Simulation summary

B2CS in P-4m2
functional: r²SCAN+rVV10
calculated smallest valence-to-conduction band separation at the same k-point: 2.17 eV

Tl3HSe2O8 in C2/m
functional: HSE06
calculated bandgap: 4.98 eV

ordered Cd0.25Hg0.25Zn0.5Te in P-42m
functional: GLLB-SC
directional harmonic mean hole mass ⟨1/m_h*⟩⁻¹: 0.135 m_e

Sc4Se3S2 in C2/m
functional: r²SCAN
imaginary part of the interband dielectric function at 3 eV: 3.9
imaginary part of the interband dielectric function at 5 eV: 7.8

C6H4BrNO2 in P21/c
functional: r²SCAN+rVV10
electron occupation of the 2p subshell per carbon atom: 2.6
centre of gravity of the occupied C 2p states with respect to the top of the valence band: -5.03 eV
electron occupation of the 1s subshell per hydrogen atom: 0.6
centre of gravity of the occupied H 1s states with respect to the top of the valence band: -5.99 eV
electron occupation of the 2p subshell per oxygen atom: 4.7
centre of gravity of the occupied O 2p states with respect to the top of the valence band: -3.54 eV

a-HfO2/Sn interface
functional: r²SCAN
remark: a learned potential made the glass; this method failed a lab check: effective work function on HfO₂
metal gate effective work function: 4.20 eV

Ba2MgMoO6 in Fm-3m, point defect V_O
functional: r²SCAN with HSE06 band edges
remark: further charges may be stable
no-phonon line energy for hole trapping by the defect in charge state +1: 2.48 eV
Franck–Condon relaxation energy on hole trapping by the +1 charge state: 0.91 eV
avg. phonon energy (h⁺ capture at q = +1): 72 meV
lower bound on the HR factor for hole capture at charge +1: 12.8
classical barrier height E_b for nonradiative h⁺ capture at q = +1: 0.67 eV
free-to-bound emission peak (radiative hole capture, initial q = +1): 1.57 eV

ScZr3F15 in R-3c
functional: r²SCAN
bulk modulus B_0: 101 GPa

Sc4Sb3S in Cmmm
functional: r²SCAN
calculated bandgap: 0.00 eV

SnGeS3 in P21/c, point defect F_S, on the 4e position, fractional coordinates 0.05, 0.68, 0.92
functional: r²SCAN+rVV10 with HSE06 band edges
(+/−) thermodynamic transition level above the valence band edge: 0.91 eV
(+/−) thermodynamic transition level below the conduction band edge: 1.26 eV

SrRhZnSi2 in I-4m2
functional: r²SCAN
mean interband ε″ (800–2500 nm): 25

NaHSO4 in P21/c
functional: r²SCAN
ε(0): 4.7